crystal & space group & functional & result \\
\hline
orthorhombic ZnWZr & Imma & DFT-PBE & conventional cell volume 212.6 Å³; number of atoms in the cell 12 \\
Si2Te3 & P-31m & BEEF-vdW & volume of the unit cell 297.2 Å³; number of atoms in the cell 10 \\
cubic EuTe & Fm$\bar{3}$m & PET-OMat-S (machine-learned potential) & unit cell volume (Z = 4) 281.6 Å³ \\
TiIrCu4 & F-43m & HSE12 & unit cell volume (Z = 4) 301.6 Å³ \\
tetragonal RhZr$_{4}$ & I4/m & DFT (r2SCAN) & unit cell volume 207.6 Å³; number of atoms in the cell 10 \\
tetragonal ZrO$_{2}$ & P4$_{2}$/nmc & hybrid DFT (HSE06) & volume of the unit cell 67.03 Å³; number of formula units Z 2 \\
Ta3Mo3Pt2 & R32 & WC & unit cell volume (hexagonal axes, 24 atoms) 388.6 Å³; volume per atom 16.19 Å³ \\
B2AlP2Sb & P3m1 & DFT-PBE & cell volume 102.0 Å³; number of formula units Z 1 \\